First-principles data

At the r2SCAN+rVV10 level, C₄H₆N₆O₆ [P1̄] shows an energy separation between the two highest valence bands of 0.19 eV. According to r²SCAN, SmCoGe [Pnma] has a maximum ρλ over the transport axes of 47.7 ×10⁻¹⁶ Ω m². According to r²SCAN, Zn4TlP3 [R-3m] has a mean Bader atomic volume of zinc of 14.3 Å^3, a mean Bader atomic volume of thallium of 29.2 Å^3 and a mean Bader atomic volume of phosphorus of 24.6 Å^3. According to r2SCAN with HSE06 band edges, Mo3Si on CdS(0001) (remark: this method failed a lab check: a barrier's change between two contacts on one III–V crystal; this method failed a lab check: a barrier's change between two nitrides or other such compounds on Si or Ge) has a φBn of -0.20 eV and a φBp of 2.36 eV. According to r2SCAN+rVV10 shifted to the HSE06 gap, BaSrMgS₃ [Pnma] has a refractive index na at 589 nm of 2.21, a real part of the refractive index for E ∥ b at 589 nm of 2.22 and a refractive index along the c axis at 589 nm of 2.21. According to r²SCAN, the 193Ir Mössbauer spectrum of FeRh4Ir [Pmmm] has an iridium isomer shift referenced to metallic iridium of 0.66 mm/s. According to r2SCAN shifted to the HSE06 gap + spin-orbit coupling, Sr₅Bi₃H [I4/mcm] has a computed offset of the absorption onset above the band gap of 0.60 eV, an optical absorption edge at 10 μm⁻¹ (direct transitions only) of 1.47 eV, a direct-transition absorption coefficient α(589 nm) of 27 per μm and an ideal PCE at 0.5 μm absorber thickness (direct transitions only) of 8.2 %. At the r²SCAN level, BaYAg2 [P4/mmm] shows a R(450 nm) of 45 %, a R(550 nm) of 38 %, a R(633 nm) of 30 % and a R(650 nm) of 30 %. At the HISS level, Sc₄Ag₄Al₃In [Imm2] shows a computed energy gap of 0.0 eV. At the r2SCAN+rVV10 level, CaGeN₂(100) [I4̄2d]/TiS₃(101) [P2₁/m] shows a work of separation W_sep of 1.29 J/m², a shortest interatomic distance across the interface of 1.69 Å and an interface dipole (ID) of -0.17 eV. At the SevenNet-l3i5 (machine-learned potential) level, neutral uranium on the aluminum site (12-fold site) in UCu₄Al₈ [I4/mmm] (26 atoms per supercell, pure elements as reference) shows an energy of formation of 1.5 eV. At the PBEsol level, In2GaAl2As5 [I-4m2] shows an incompressibility of 64 GPa.